Computed values

Formula  Symmetry  Case  Functional  Remark  Result  measured
Ca2LaAg2Sn2  R-3m  -  r²SCAN  -  states at Fermi level with spin-orbit coupling 0.37 per eV per atom  -
C6O10N10F2  P21/c  -  r2SCAN+rVV10  -  field gradient Vzz (F) 29.6 ×10²¹ V/m²; field gradient's asymmetry (F) 0.04  -
Sr2FeTaO6  P21/c  -  r2SCAN+U and HSE06  -  electronic permittivity 4.51; ionic permittivity 33.4; refractive index 2.12; birefringence 0.010; reflectance below the gap 0.129; electronic polarisability 16.1 Å³ per formula unit  -
Ti0.9Mg0.1O1.9 on top of GaN  -  -  r2SCAN with hybrid band edges  a learned potential made the glass; this method failed a lab check: barrier for electrons  electron barrier 0.594 eV  -
Y3Ni2Al7  R-3m  -  r²SCAN  metallic, and in good metals electrons carry most of the heat  bulk over shear modulus 1.37; longitudinal sound speed 6.63 km/s; transverse sound speed 4.03 km/s; mean sound speed 4.45 km/s; Debye temperature 507 K; minimum lattice thermal conductivity 1.2 W/(m K)  -
TiVGaN  P-3m1  -  r²SCAN  -  mean interband ε2 from 800 to 2500 nm 34  -
TlAgSO4  P63  -  r²SCAN  -  volume 17 Å³/atom  -
Rb2AcSbTe4  P2/m  -  r2SCAN+rVV10  -  field gradient Vzz (Ac) 8.94 ×10²¹ V/m²; field gradient's asymmetry (Ac) 0.71; field gradient Vzz (Sb) -2.70 ×10²¹ V/m²; field gradient's asymmetry (Sb) 0.69; quadrupole coupling size (Sb) 35.4 MHz; highest NQR line (Sb) 9.86 MHz  -
Rb2Os3TaO12  R-3m  -  r²SCAN  -  energy above hull 18 meV/atom; cohesive energy 5.47 eV/atom; density 6.96 g/cm³; formation energy with spin-orbit coupling -1.709 eV/atom  -
Ba4Sn2SO7  C2/m  -  GGA-PBEsol  -  lowest optical phonon at the zone centre (negative if imaginary) 40.02 cm⁻¹  -
ordered Ga0.5In0.5As0.5P0.25Sb0.25  P2  -  TPSSh  doubtful: the run may have ended in a false, metastable or unconverged electronic or spin state  calculated smallest direct gap 0.154 eV  -
HfCu2Zn4  I4/mmm  -  r²SCAN  metallic, and in good metals electrons carry most of the heat  bulk over shear modulus 2.35; longitudinal sound speed 4.58 km/s; transverse sound speed 2.39 km/s; mean sound speed 2.67 km/s; Debye temperature 329 K; minimum lattice thermal conductivity 0.89 W/(m K)  -
Co4Ni3  Immm  (100) surface, 4.9 Å film  MEAM (force field)  -  surface energy 2.0 J/m2  -
CaZnNp2O8  Cmmm  -  r²SCAN  -  energy of formation -2.9 eV/atom  -
SrPt4Sn12  Im-3  -  r²SCAN  -  states at the Fermi level per eV per atom of its element (Sr 4d) 0.29; states at the Fermi level per eV per atom of its element (Pt 5d) 0.13; states at the Fermi level per eV per atom of its element (Sn 5s) 0.042; states at the Fermi level per eV per atom of its element (Sn 5p) 0.49  -
BaSrBiF2  I4mm  -  r2SCAN+rVV10  -  plasma frequency 4.07 eV; rms Fermi velocity 10.1 ×10⁵ m/s; resistivity times mean free path 29.7 ×10⁻¹⁶ Ω m²; lowest plasma frequency 0.14 eV; highest plasma frequency 4.99 eV; resistivity times mean free path along best axis 19.8 ×10⁻¹⁶ Ω m²  -
SnBi4S7  P-3m1  -1.2% [11-20] uniaxial strain  r2SCAN+rVV10  -  lowest optical phonon at the zone centre (negative if imaginary) 15.98 cm⁻¹  -
Al0.75Sr0.15La0.1O0.773N0.435 glass  -  -  r2SCAN+rVV10  a learned potential made the glass  Cahill-Pohl minimum thermal conductivity at 300 K 1.2 W/(m K); Cahill-Pohl minimum thermal conductivity at high temperature 1.4 W/(m K); longitudinal speed of sound 6.79 km/s; transverse speed of sound 3.73 km/s  -
Ba2RhSbO6  Fm-3m  -  r²SCAN  -  elastic constant (C11) 312 GPa; elastic constant (C12) 81.6 GPa; elastic constant (C44) 87.8 GPa  -
Li2SrOs2O7  I4/mmm  -  r²SCAN  -  mean Bader charge (Li) 0.90 e; mean Bader charge (Sr) 1.64 e; mean Bader charge (Os) 2.37 e; mean Bader charge (O) -1.17 e  -
Al0.63Si0.37O0.674N0.674 glass  -  -  r2SCAN+rVV10  a learned potential made the glass; this method failed its lab check; its conductivities tend to be low  Allen-Feldman thermal conductivity (600 K) 1.75 W/(m K)  -
Y2ZnO4  Fd-3m  -  r2SCAN shifted to the HSE06 gap  -  onset of direct absorption at 10 per μm 5.58 eV; direct absorption at 589 nm 0.00 per μm; efficiency of an ideal solar cell 0.5 μm thick by direct absorption 0.0 %  -
Fe3Co  P2/m  -  r²SCAN  -  interband ε2 (3 eV) 15; interband ε2 (5 eV) 5.9  -
BeZnS2  P-4m2  3 GPa  PBEsol+D3(BJ)  -  volume 16 Å³/atom  -
ordered Ba1.5Sr0.5YSbO6  R3  -  r²SCAN  -  energy above hull 9 meV/atom; cohesive energy 5.71 eV/atom; density 6.25 g/cm³; formation energy with spin-orbit coupling -2.938 eV/atom  -
FeNiIrZn  I-4m2  -  r²SCAN  -  mean interband ε2 from 800 to 2500 nm 24  -
GeSb2Te4  R3m  -  r2SCAN+rVV10  -  energy of formation -0.1 eV/atom  GeSb2Te4 (layered tetradymite-like, R-3m): formation enthalpy -79.14 kJ/mol, or -0.1172 eV/atom (298 K, silver-saturated, extrapolated from 455-505 K, EMF of galvanic cells)
TlCuRuCl6  P21  -  r2SCAN+rVV10 shifted to the HSE06 gap  -  refractive index at long wavelengths 2.45; electronic permittivity 5.98; refractive index at 589 nm 0.94; birefringence at long wavelengths 0.442; birefringence at 589 nm 1.236; onset of direct absorption at 1 per μm 1.48 eV  -
CsNaBr2  P4/nmm  -  HSE12s  -  calculated band gap 5.1 eV  -
AlSe  P63mc  temp. 300 K  r2SCAN+rVV10  -  lattice thermal conductivity within one 100 nm grain (a) 16 W/(m K); lattice thermal conductivity within one 100 nm grain (b) 16 W/(m K); lattice thermal conductivity within one 100 nm grain (c) 0.70 W/(m K)  -
MoSn3S4Te4  Cm  neutral native Mo interstitial, 24 atoms/cell  GGA-PBEsol  -  density of states within about 0.4 eV of the Fermi level 0.468 states/eV per atom  -
bcc Nb(110)/tetragonal Co2B(211) junction  -  -  r2SCAN+rVV10  -  work of separation 5.07 J/m²; shortest distance across 2.25 Å; contact potential -0.300 eV  -